Calculated properties

Q: What does rev-vdW-DF2 give for Sn<sub>3</sub>SSe<sub>5</sub> in No. 157?
A: The unit cell volume (Z = 1) is 231.7 Å³.

Task: estimate the r²SCANh result for Zr<sub>2</sub>TiN<sub>4</sub> in No. 122.
Answer: unit cell volume (Z = 4) 299.3 Å³

Task: estimate the MACE-MPA-0 (machine-learned potential) result for WCo in Pmma.
Answer: volume of the conventional unit cell (Z = 2) 51.67 Å³

Task: estimate the GFN1-xTB (tight binding) result for TiNb<sub>6</sub> in No. 139.
Answer: volume of the conventional unit cell 257.1 Å³, number of atoms in the cell 14 and volume per atom 18.36 Å³

Q: What does PBE0 give for Ba<sub>7</sub>VO<sub>2</sub>(O<sub>2</sub>)<sub>7</sub> in No. 8?
A: The cell volume V is 791.0 Å³ and the number of atoms in the cell is 48.

Task: estimate the BEEF-vdW result for tantalum digermanide (TaGe<sub>2</sub>) in No. 139.
Answer: volume of the conventional unit cell 98.94 Å³ and number of formula units Z 2

Q: What does DFT-PBEsol give for Sc<sub>2</sub>Au<sub>4</sub>ZnGa in No. 166?
A: The conventional cell volume (hexagonal axes, Z = 3) is 411.5 Å³.

Task: estimate the DFT-PBEsol result for In<sub>2</sub>GaSb<sub>2</sub>As in No. 44.
Answer: cell volume (12 atoms) 363.4 Å³

Q: What does DFT-r2SCAN give for gold (Au)?
A: The volume of the conventional unit cell (4 atoms) is 70.28 Å³.

Task: estimate the MACE-MPA-0 (machine-learned potential) result for ordered PbS<sub>0.625</sub>Se<sub>0.125</sub>Te<sub>0.25</sub> in No. 10.
Answer: cell volume 475.7 Å³ and number of atoms in the cell 16

Task: estimate the optB88-vdW result for GaAlNAs in P3m1.
Answer: conventional cell volume 68.89 Å³, number of formula units Z 1 and volume per atom 17.22 Å³

Q: What does DFT-r2SCAN give for Ca<sub>2</sub>FePdH<sub>6</sub> in No. 12?
A: The cell volume (Z = 2) is 212.6 Å³.